SCAN predicts that B2 HfCo (Pm-3m) has a cell volume V of 31.12 Å³ and a number of formula units Z of 1. SevenNet-l3i5 (machine-learned potential) predicts that tetragonal FeRhNi (I4mm, no. 107) (remark: doubtful: it relaxed to a cell whose proportions differ from the given one's by over 8%) has a cell volume V of 73.08 Å³, a number of formula units Z of 2 and a volume per atom of 12.18 Å³. r2SCAN+rVV10 predicts that Hg6SiAs2S2F6 (P3m1) has a cell volume V of 380.8 Å³, a number of formula units Z of 1 and a volume per atom of 22.40 Å³. LDA predicts that tetragonal BaSnO2S (P4/mmm, no. 123) has a cell volume V (Z = 1) of 87.69 Å³. MACE-MPA-0+D3(BJ) (machine-learned potential) gives orthorhombic CuV2O6 (copper metavanadate) (Amm2, no. 38) a cell volume V (Z = 2) of 268.8 Å³. r2SCAN predicts that Ta4MoWCo10 (Fmmm) has a cell volume V (64 atoms) of 801.7 Å³. RPBE gives trigonal Hg3SSeTe (P3m1, no. 156) a cell volume V of 196.8 Å³ and a number of atoms in the cell of 6. r2SCAN predicts that monoclinic Mg2IrH4 (C2/m, no. 12) has a cell volume V of 139.9 Å³ and a number of formula units Z of 2. MS-B86bl predicts that rhombohedral AuCu3 (R-3m, no. 166) has a cell volume V (hexagonal axes, 12 atoms) of 154.4 Å³ and a volume per atom of 12.87 Å³. r2SCAN+U predicts that monoclinic Cu3V2O8 (copper(II) orthovanadate) (P21/c, no. 14) has a cell volume V (26 atoms) of 298.2 Å³. r2SCAN predicts that hexagonal W3N (P6322, no. 182) has a cell volume V of 106.3 Å³ and a number of formula units Z of 2. r2SCAN predicts that orthorhombic Ti3MoC4 (Cmmm, no. 65) has a cell volume V (Z = 2) of 162.1 Å³.